Calculated properties

orthorhombic copper gold germanide Cu5Au6Ge (space group Cmmm)
functional: r2SCAN meta-GGA
volume per atom: 15 Å³/atom

tetragonal La-Au-In-Al compound La2Au4InAl3 (space group P-4m2)
functional: r2SCAN meta-GGA
CIELAB lightness L*: 80
a*: -5
b* value: 11
CIELAB chroma: 12

rhombohedral barium beryllium vanadium fluoride BaBe2VF8 (space group R-3)
functional: r2SCAN+U
energy offset ΔE to the next same-spin valence band: 0.04 eV

monoclinic GeSb4S7 (space group P21/m), negative charge carriers (e⁻)
functional: r2SCAN + spin-orbit coupling
highest power factor normalised by the relaxation time at 300 K: 5.0 ×10¹⁰ W/(m K² s)
highest power factor normalised by the relaxation time at 600 K: 9.9 ×10¹⁰ W/(m K² s)
highest power factor normalised by the relaxation time at 900 K: 15 ×10¹⁰ W/(m K² s)

V1.5Cr0.5WO6 (space group P42/mnm), random alloy
functional: r2SCAN+U
volume per atom: 11 Å³/atom

triclinic barium silver aluminum fluoride BaAg2AlF8 (space group P-1)
functional: r2SCAN meta-GGA
C24: 15.0 GPa
C25: 1.1 GPa
C26: -11.1 GPa
C34: 16.5 GPa
C35: -1.0 GPa
C36: -4.1 GPa

monoclinic LuCs2P2S7 (space group C2)
functional: r2SCAN+rVV10
mh* along b: 0.90 m₀
hole effective mass mh* at 25° to the [101] axis: 1.4 m₀
hole effective mass mh* at 17° to the [10−1] axis: 4.7 m₀

orthorhombic Sr4CN4 (space group Pnma), negative charge carriers (e⁻)
functional: r2SCAN + spin-orbit coupling
thermopower S with 1e+18 carriers/cm³ at 900 K: -540 μV/K
thermopower S with 1e+19 carriers/cm³ at 900 K: -344 μV/K
thermopower S with 1e+20 carriers/cm³ at 900 K: -160 μV/K
thermopower S with 1e+21 carriers/cm³ at 900 K: -48 μV/K

tetragonal Ca-Pr-Y-Zn compound CaPr2YZn2 (space group P4/mmm)
functional: r2SCAN meta-GGA
volume per atom: 29 Å³/atom

tetragonal AuAg2SiS4 (space group I-42m)
functional: r2SCAN meta-GGA
bulk elastic modulus: 69 GPa

monoclinic Pb4S3Te (space group C2/m), under uniaxial strain of +1.5% in the [100] direction, other dimensions fixed
functional: DFT (PBEsol)
remark: doubtful
hole effective mass (harmonic mean over directions): 0.126 m₀

GdCo (space group I41/amd)
functional: r2SCAN meta-GGA
current spin polarization along the optimal direction: 9 %
maximum altermagnetic spin splitting: 1.38 eV
average altermagnetic spin splitting: 0.293 eV
energy by which the lowest altermagnetic ordering is favored over its best non-AM competitor: 4.9 meV per magnetic atom